Calculated properties

Compound  Symmetry  Method  Result
YNiCdSi2  I-4m2  mBEEF  unit cell volume (10 atoms) 171.0 Å³
Al2ClBr5  Pm  rev-vdW-DF2  cell volume V 258.4 Å³; number of formula units Z 1
Cs2CdCl4  Fd-3m  PBE  unit cell volume 2285 Å³; number of formula units Z 8; volume per atom 40.80 Å³
FeSi-type RuSi  P213  SevenNet-0 (machine-learned potential)  unit cell volume 103.7 Å³; number of formula units Z 4
MgBe2N2  P-3m1  PET-MAD-S 1.6 (machine-learned potential)  unit cell volume (5 atoms) 37.82 Å³; volume per atom 7.565 Å³
BaZnSnSe4  Ama2  r2SCAN  unit cell volume 862.7 Å³; number of formula units Z 4; volume per atom 30.81 Å³
PdAuO2  C2/m  PBEsol  volume of the conventional unit cell 218.6 Å³; number of formula units Z 4
TiSi3O8  P-4m2  SevenNet-0 (machine-learned potential)  volume of the unit cell (12 atoms) 228.4 Å³
HfTaAl6  I4mm  r2SCAN  unit cell volume (Z = 2) 259.8 Å³
AlAg  Pm-3m  r2SCAN  unit-cell volume 32.66 Å³; number of atoms in the cell 2
Ge2As2Te5  P-3m1  r²SCAN+D4  unit cell volume 246.8 Å³; number of formula units Z 1; volume per atom 27.42 Å³
AgCuZn4  C2/m  PBEsol  cell volume V 165.2 Å³; number of atoms in the cell 12
MgSiO3  C2/m  SevenNet-l3i5 (machine-learned potential)  unit cell volume 206.7 Å³; number of atoms in the cell 20
CuZr24W7N48  Cm  r2SCAN  unit cell volume 1987 Å³; number of formula units Z 2
CsCrO3Cl  P2_1/c  r²SCAN+rVV10  cell volume (24 atoms) 518.4 Å³; volume per atom 21.60 Å³
Ca7ZnSc16Se32  C2/m  r2SCAN  volume of the conventional unit cell (112 atoms) 2813 Å³
MgZn2O3  P6_3mc  PBE  volume of the unit cell (12 atoms) 147.9 Å³; volume per atom 12.32 Å³
InTeI  Pca2_1  HSE06+D3  conventional cell volume 450.1 Å³; number of atoms in the cell 12
SrLaAgSn  F-43m  WC  volume of the unit cell 463.9 Å³; number of formula units Z 4
Na4CuVO5  Cmcm  PBE+U  volume of the conventional unit cell 573.8 Å³; number of formula units Z 4
K5PtAgO2  P4/mmm  MACE-MPA-0 (machine-learned potential)  unit cell volume (Z = 1) 273.2 Å³; volume per atom 30.35 Å³
KBa7Bi2SbTe3  P2_1/m  r²SCAN+rVV10  unit cell volume (28 atoms) 1244 Å³
full-Heusler Fe2VSi  -  r2SCAN  conventional cell volume (Z = 4) 178.4 Å³
SrCa3Zr4O12  Pm  r2SCAN  unit-cell volume 264.2 Å³; number of atoms in the cell 20
Np2Rh3As  R-3m  r2SCAN  unit cell volume (hexagonal axes) 323.1 Å³; number of atoms in the cell 18
FeCu2Al4  R-3m  SevenNet-0 (machine-learned potential)  cell volume (hexagonal axes) 290.9 Å³; number of formula units Z 3
Ag2InGaSeTe3  P1  PBEsol  volume of the unit cell 239.3 Å³; number of atoms in the cell 8; volume per atom 29.91 Å³
ellisite (Tl3AsS3)  R3m  r2SCAN  volume of the conventional unit cell (hexagonal axes, Z = 3) 580.2 Å³
Ca2RuH4  I4/mmm  r2SCAN  cell volume V (Z = 2) 177.0 Å³
cubic PbTiO3  Pm-3m  PBEsol  volume of the conventional unit cell 60.30 Å³; number of atoms in the cell 5
La2PtSi3  Pmm2  r²SCAN+SOC  unit-cell volume 132.0 Å³; number of atoms in the cell 6
InGaSeTe  P-6m2  SevenNet-0+D3(BJ) (machine-learned potential)  unit cell volume 235.7 Å³; number of formula units Z 2; volume per atom 29.46 Å³